Q: What does hybrid DFT (HSE06) give for Na2LiF3 (space group Immm, orthorhombic)?
A: The calculated band-gap energy is 9.13 eV.

Task: estimate the r²SCAN+U result for CuNi2(PO4)2 (space group P2_1/c, monoclinic) (remark: without LO-TO splitting).
Answer: ω_max(Γ) 1162 1/cm